formula	space group	system	method	remark	result
MoCr	Pm-3m	(110) surface, 12.7 Å film	HSE12s	-	work function Φ 4.7 eV
Pm-3m TiRu(110) on Pm-3n Nb3Sn(110)	-	-	r2SCAN+rVV10	-	W_sep 4.74 J m⁻²; shortest interatomic distance across the interface 2.51 Å; work function of TiRu minus that of Nb3Sn 0.884 eV
W4TeS7	R3m	(11-20) surface	r2SCAN+D4	-	E_surf 1.5 J m⁻²
Ge5C	Imm2	-	PBEsol	-	volume per atom 19 Å³ per atom
AuAs	P42/mmc	-	r2SCAN	-	product of resistivity and electron mean free path along the least favourable axis 32.8 ×10⁻¹⁶ Ω m²
junction between ZnTe and Al0.0625Ga0.9375Sb on InAs(110)	-	-	HSE06 + SOC	this method failed a lab check: barrier for electrons	electron barrier from ZnTe into Al0.0625Ga0.9375Sb -0.530 eV
AgAlTe2(103)/AgInSe2(103) heterojunction, lattice match 3	-	-	r2SCAN+rVV10 with HSE06 band edges	not checked against measurements	hole barrier from AgAlTe2 into AgInSe2 0.35 eV; electron barrier from AgInSe2 into AgAlTe2 1.43 eV
ZnMg	Pnma	-	r2SCAN	-	hyperbolic bandwidth 0.00 eV; interband ε2 averaged over 800–2500 nm 47
Sr2GeSe4	Ama2	interstitial Sr, in the growth that favours it most	r2SCAN+rVV10 with HSE06 band edges	further charges may be stable	defect formation energy with EF halfway between the VBM and CBM 1.53 eV
Pd3PtMg2	Cmmm	(010) facet, film 18.2 angstroms in thickness	HSEsol	-	average DOS within approximately ±0.2 eV of the Fermi level 0.298 states/eV per atom
RhNiY2	P21/m	-	r2SCAN	metallic, and in good metals electrons carry most of the heat	bulk modulus divided by modulus of rigidity 3.01; longitudinal wave velocity 4.36 km/s; transverse speed of sound 2.09 km/s; Debye sound velocity vD 2.35 km/s; TD 255 K; minimum phonon thermal conductivity 0.63 W/m-K
Fe4Mn3	I4/mmm	-	PBEsol	-	average DOS within approximately ±0.2 eV of the Fermi level 1.271 states/eV per atom; DOS spin polarization near EF 50.08 %; maximum site-projected spin moment 2.202 μB
TlSbTeO6	P312	-	MACE-MPA-0 (machine-learned potential)	-	G_VRH 24.35 GPa; VRH Young's modulus 63.43 GPa; c11 158.5 GPa; c12 76.00 GPa; c13 17.52 GPa; c33 49.53 GPa
Ho2PmRb3Se6	C2/m	-	HSE06	4f levels left out	calculated minimum direct band gap 3.19 eV
cementite-type tricobalt carbide	-	(100) facet, Co termination above C	r2SCAN	-	half the trace of the surface stress tensor (tensile positive) 3.4 N/m
Li6Sr3Nb2O11	Pmma	-	r2SCAN	-	CBM effective mass 2.80 m_0
MnMgRb2H6	P-3m1	-	r2SCAN	-	Vzz(H) 0.59 ×10²¹ V/m²; ηQ(H) 0.44; absolute value of eQV_zz/h at the hydrogen nucleus 0.041 MHz; highest-frequency H NQR line 0.035 MHz
Cs4Ag6S5	P31m	-	HSE06	-	calculated minimum direct band gap 3.43 eV; calculated fundamental gap including spin–orbit effects 3.13 eV
BiCoLa4Sb	Cmcm	-	r2SCAN+rVV10	-	enthalpy of formation -0.8 eV per atom
W2Cu3K3S7	P21	-	r2SCAN	-	bulk modulus K 20 GPa
Sc4GeSeS2	P2/m	-	r2SCAN	metallic, and in good metals electrons carry most of the heat	bulk modulus divided by modulus of rigidity 1.49; longitudinal wave velocity 6.37 km/s; transverse speed of sound 3.79 km/s; Debye sound velocity vD 4.20 km/s; TD 467 K; minimum phonon thermal conductivity 1.1 W/m-K
SnAg2BaS4	I222	-	r2SCAN	-	Vzz(Ag) -15.4 ×10²¹ V/m²; ηQ(Ag) 0.46; Vzz(Ba) -2.95 ×10²¹ V/m²; ηQ(Ba) 0.74; absolute value of eQV_zz/h at the barium nucleus 16.9 MHz; highest-frequency Ba NQR line 9.16 MHz
non-crystalline GeAsSe (atomic ratio Ge:As:Se = 38:31:31)	-	-	r2SCAN+rVV10	a learned potential made the glass	harmonic heat capacity at 500 K 0.324 kJ/(kg K); harmonic heat capacity at 600 K 0.326 kJ/(kg K)
GaLuTeO6	P312	-	HSE06	-	calculated VBM–CBM gap 5.0 eV